Computed values

cubic AlIn<sub>7</sub>Sb<sub>8</sub> in F-43m, #216, T = 600 K by r2SCAN+rVV10 → cubic forces at classical thermal displacements percent of harmonic 26, four phonon percent of heat carrying phonons scattering 31
monoclinic BaLiBS<sub>3</sub> in P2<sub>1</sub>/c, #14, T = 300 K by r2SCAN → cubic forces at classical thermal displacements percent of harmonic 19, four phonon percent of heat carrying phonons scattering 19, tunnelling percent of conductivity 26
spinel nickel germanate, T = 300 K by r2SCAN+U → cubic forces at classical thermal displacements percent of harmonic 16, four phonon percent of heat carrying phonons scattering 3, tunnelling percent of conductivity 1
SrCaZnP2 in Cmc21, at 300 K by r2SCAN → cubic forces at classical thermal displacements percent of harmonic 18, four phonon percent of heat carrying phonons scattering 6, tunnelling percent of conductivity 5
tetragonal Bi<sub>2</sub>CaO<sub>6</sub> in P4<sub>2</sub>/mnm, #136, T = 300 K by r2SCAN → cubic forces at classical thermal displacements percent of harmonic 17, four phonon percent of heat carrying phonons scattering 11, tunnelling percent of conductivity 3
tetragonal Hf<sub>2</sub>La<sub>2</sub>O<sub>5</sub>Se<sub>2</sub> in I4/mmm, #139, T = 300 K by r2SCAN → cubic forces at classical thermal displacements percent of harmonic 15, four phonon percent of heat carrying phonons scattering 7, tunnelling percent of conductivity 3
Gd2S3 in Pnma, at 600 K by r2SCAN → cubic forces at classical thermal displacements percent of harmonic 22, four phonon percent of heat carrying phonons scattering 11, tunnelling percent of conductivity 20
hexagonal GaInO<sub>3</sub>, T = 300 K by r2SCAN → cubic forces at classical thermal displacements percent of harmonic 16, four phonon percent of heat carrying phonons scattering 4, tunnelling percent of conductivity 1
monoclinic IrSn<sub>3</sub>S<sub>8</sub> in C2/m, #12, T = 600 K by r2SCAN+rVV10 → cubic forces at classical thermal displacements percent of harmonic 23, four phonon percent of heat carrying phonons scattering 10, tunnelling percent of conductivity 5
Mg2Sn2AsP3 in C2, at 600 K by r2SCAN+rVV10 → cubic forces at classical thermal displacements percent of harmonic 26, four phonon percent of heat carrying phonons scattering 15, tunnelling percent of conductivity 2
cubic FeWSi in F-43m, #216, T = 600 K by r2SCAN → cubic forces at classical thermal displacements percent of harmonic 13, four phonon percent of heat carrying phonons scattering 3, tunnelling percent of conductivity 1
Ni2GaSeS2 in P1, at 600 K by r2SCAN → cubic forces at classical thermal displacements percent of harmonic 30, four phonon percent of heat carrying phonons scattering 22, tunnelling percent of conductivity 14
double perovskite OsInSr<sub>2</sub>O<sub>6</sub>, T = 300 K by r2SCAN → cubic forces at classical thermal displacements percent of harmonic 16, four phonon percent of heat carrying phonons scattering 9, tunnelling percent of conductivity 11
orthorhombic Mn<sub>2</sub>LaSiN in Cmcm, #63, T = 300 K by r2SCAN → cubic forces at classical thermal displacements percent of harmonic 16, four phonon percent of heat carrying phonons scattering 3, tunnelling percent of conductivity 1
CuSnIrS4 in Imma, at 600 K by r2SCAN → cubic forces at classical thermal displacements percent of harmonic 21, four phonon percent of heat carrying phonons scattering 18, tunnelling percent of conductivity 8
monoclinic ZrPbSr<sub>2</sub>O<sub>6</sub> in P2<sub>1</sub>/c, #14, T = 600 K by r2SCAN → cubic forces at classical thermal displacements percent of harmonic 23, four phonon percent of heat carrying phonons scattering 15, tunnelling percent of conductivity 30